Simulation summary

With r²SCAN+rVV10, we obtain for Fm-3m SrF2(111) on P41212 SiO2(001) a closest atomic contact across the interface of 1.62 Å and an interface dipole of -2.62 eV.